Calculations on the scandium zirconium nitride Sc5Zr3N8 (R-3m) with r2SCAN meta-GGA yield an elongation of the crystal's equilibrium form of 1, a Wulff shape flatness of 1, an area fraction of the dominant facet family in the Wulff shape of 100 %, a mean surface energy of the equilibrium morphology of 1.51 J/m^2 and a formation energy of a 5-nanometer particle of -1.970 eV per atom. With r2SCAN meta-GGA, we obtain for NaMn(SeO4)2 (C2/m) an elongation of the crystal's equilibrium form of 1.08, a Wulff shape flatness of 1.51, an area fraction of the dominant facet family in the Wulff shape of 39 %, a mean surface energy of the equilibrium morphology of 0.32 J/m^2, a formation energy of a 5-nanometer particle of -1.146 eV per atom and an equilibrium morphology sphericity of 0.851. With r2SCAN+rVV10, we obtain for Sc4Mg intermetallic (I4/mmm) an elongation of the crystal's equilibrium form of 1, a Wulff shape flatness of 1.113, a mean surface energy of the equilibrium morphology of 1.30 J/m^2, a formation energy of a 5-nanometer particle of 0.264 eV per atom and an equilibrium morphology sphericity of 0.94. Calculations on beta-Mn2V2O7 (C2/m) with r2SCAN+U+rVV10 yield an elongation of the crystal's equilibrium form of 1.1, a Wulff shape flatness of 1.13, an area fraction of the dominant facet family in the Wulff shape of 34 %, a mean surface energy of the equilibrium morphology of 0.81 J/m^2, a formation energy of a 5-nanometer particle of -2.224 eV per atom and an equilibrium morphology sphericity of 0.92. Calculations on Zr2Al3 intermetallic (Fdd2) with r2SCAN meta-GGA yield an elongation of the crystal's equilibrium form of 1.04, a Wulff shape flatness of 1.03, an area fraction of the dominant facet family in the Wulff shape of 27.2 %, a mean surface energy of the equilibrium morphology of 1.88 J/m^2, a formation energy of a 5-nanometer particle of -0.303 eV per atom and an equilibrium morphology sphericity of 0.97. With r2SCAN meta-GGA, we obtain for the hafnium zirconium nitride Hf3Zr6N (Cmc21) an elongation of the crystal's equilibrium form of 1.11, a Wulff shape flatness of 1, a mean surface energy of the equilibrium morphology of 1.90 J/m^2, a formation energy of a 5-nanometer particle of -0.098 eV per atom and an equilibrium morphology sphericity of 0.96. With r2SCAN meta-GGA, we obtain for the calcium ruthenium oxide CaRu2O6 (P-31m) an elongation of the crystal's equilibrium form of 1, a Wulff shape flatness of 1.36, a mean surface energy of the equilibrium morphology of 0.94 J/m^2, a formation energy of a 5-nanometer particle of -1.558 eV per atom and an equilibrium morphology sphericity of 0.91. With r2SCAN meta-GGA, we obtain for the zirconium arsenide Zr7As4 (C2/m) an elongation of the crystal's equilibrium form of 1.02, a Wulff shape flatness of 1.1, an area fraction of the dominant facet family in the Wulff shape of 11 %, a mean surface energy of the equilibrium morphology of 1.621 J/m^2, a formation energy of a 5-nanometer particle of -0.871 eV per atom and an equilibrium morphology sphericity of 0.95.